crystal; symmetry; method; elastic stiffness c13 [GPa]; elastic stiffness c33 [GPa]; elastic stiffness c44 [GPa]; largest single-site spin moment (m_max) [μB]; VRH Poisson's ratio; longitudinal sound velocity v_l (polycrystalline) [km s⁻¹]
Ti₂CoCu; I4/mmm; PBEsol; 137.3; 182.8; 77.65; 0.340; 0.353; 5.671